[r2SCAN+rVV10] Pd₈Au₇In₃ intermetallic [Cmmm]: cell volume V = 592.2 Å³, number of formula units Z = 2
[r2SCAN meta-GGA] YPdGa2 [Cmcm]: cell volume V = 293.3 Å³, number of formula units Z = 4
[r2SCAN meta-GGA] ZrAu₂Al₂ intermetallic [C2/m]: cell volume V (Z = 4) = 349.8 Å³
[optB88-vdW] YZrCu2In2 [P-6m2]: cell volume V = 123.0 Å³, number of atoms in the cell = 6
[HSE06 hybrid DFT] LaZnAl intermetallic [Imm2]: cell volume V (12 atoms) = 279.6 Å³
[DFT-LDA] Rb2CaMgSb2 [P-4m2]: cell volume V (6 atoms) = 207.9 Å³
[r2SCAN meta-GGA] Ti₃InZn₂ intermetallic [P4/mmm]: cell volume V (Z = 1) = 98.65 Å³
[r2SCAN+rVV10] tin platinum sulfide SnPtS₄ [P3̄m1]: cell volume V = 125.7 Å³, number of atoms in the cell = 6
[DFT (PBEsol)] ordered Cs₁.₅Rb₀.₅IrClBr₅ [Pmm2]: cell volume V (18 atoms) = 566.0 Å³
[HSE03] molybdenum silicide Mo₂Si [P3̄m1]: cell volume V (Z = 1) = 43.21 Å³, volume per atom = 14.40 Å³
[PET-OMat-S (machine-learned potential)] Nb₂TaVSi₄Sb₄ [I4mm]: cell volume V = 434.7 Å³, number of formula units Z = 2, volume per atom = 18.11 Å³
[WC] CsKGe₂I₆ [R3m]: cell volume V (hexagonal axes) = 1187 Å³, number of formula units Z = 3